Calculations on La2NiTe (space group R-3m) with DFT (r2SCAN) yield a unit-cell volume (hexagonal axes, 12 atoms) of 359.0 Å³.

With DFT (PBEsol), we obtain for Al4Co5Mo2Ni (space group I4/mmm) a unit-cell volume of 281.1 Å³ and a number of atoms in the cell of 24.

With AM05, we obtain for fluorite CaF2 a unit-cell volume of 161.6 Å³ and a number of formula units Z of 4.

With r2SCAN+U, we obtain for BaFe2O14P4 (space group P-1) a unit-cell volume of 283.9 Å³, a number of atoms in the cell of 21 and a volume per atom of 13.52 Å³.

With PET-OMat-S (machine-learned potential), we obtain for ThFe2 (space group Fd-3m) a unit-cell volume (Z = 8) of 400.7 Å³.

Calculations on NaMg2AlSeS3 (space group Cm) with DFT (r2SCAN) yield a unit-cell volume of 374.9 Å³ and a number of atoms in the cell of 16.

Calculations on Ba2InO6Ta (space group P4/mmm) with DFT (r2SCAN) yield a unit-cell volume (10 atoms) of 144.2 Å³ and a volume per atom of 14.42 Å³.

With DFT (PBEsol), we obtain for Cu5Rh (space group P4/mmm) a unit-cell volume (6 atoms) of 70.63 Å³.